DFT results

We ran r2SCAN on K₂LaAcO₄ (potassium lanthanum actinium oxide) [P2/m] and found that its stiffness coefficient c11 is 157 GPa, its stiffness coefficient c12 is 56.0 GPa, its stiffness coefficient c13 is 30.9 GPa, its stiffness coefficient c22 is 154 GPa, its stiffness coefficient c23 is 31.2 GPa and its stiffness coefficient c33 is 84.7 GPa.

When GaPaBr₆ (gallium protactinium bromide) [C2/m] is calculated with r2SCAN+rVV10, the 300 K effective density of valence-band states N_V is 8.3e+19 per cm³ and the valence-band separation E_v1 − E_v2 is 0.91 eV.

When a TaN contact on Ga₂AsSb(001) is calculated with r2SCAN with HSE06 band edges (remark: this method failed a lab check: a barrier's change between two contacts on one III–V crystal; this method failed a lab check: a barrier's change between two nitrides or other such compounds on Si or Ge), the Φ_Bn is 0.39 eV and the Φ_Bp is 0.02 eV.

When BaB₂F₈ [C2/m] is calculated with the Bethe-Salpeter equation for an X-ray absorption spectrum (on r2SCAN's bands) (remark: at one of F's 3 sites), the X-ray absorption cross section at the first maximum of the fluorine K edge from the Bethe–Salpeter equation is 1.99 Mb.

When Ca2Pt4AgGe3 [P-4m2] is calculated with r2SCAN, the formation energy per atom is -0.74 eV/atom.

We ran r2SCAN+rVV10 on Rb₂PdCrS₄ (rubidium palladium chromium sulfide) [Fddd] and found that its valence-band separation E_v1 − E_v2 is 0.00 eV.

We ran r2SCAN on ScHf₂P₂ (scandium hafnium phosphide) [P4/mbm] and found that its density of states at the Fermi level with spin-orbit coupling is 0.41 per eV per atom and its E_coh (SOC) is 5.79 eV/atom.

We ran r2SCAN on Sr₄InP (strontium indium phosphide) [P4/mmm] and found that its distance between the nearest strontium and phosphorus atoms is 3.30 Å and its distance between the nearest strontium and indium atoms is 3.38 Å.

We ran HSE06 on ordered InP₀.₅Sb₀.₅ [P4̄m2] (under 6 GPa) and found that its N(E) within ~0.2 eV of E_F is 0.324 states/eV per atom and its average electron speed at the Fermi level is 11.62 10⁵ m/s.

We ran r2SCAN on Ba₂CaBiO₆ (barium calcium bismuth oxide) [Fm3̄m] and found that its O local moment is 0.17 Bohr magnetons.

We ran r2SCAN on Zr₃SeS₅ [R3] (remark: doubtful: it includes the strain energy of another functional's geometry) and found that its formation energy per atom is -1.78 eV/atom.

We ran r2SCAN on CaTa4O11 [P6322] and found that its distance between the nearest tantalum and oxygen atoms is 1.96 Å and its distance between the nearest calcium and oxygen atoms is 2.46 Å.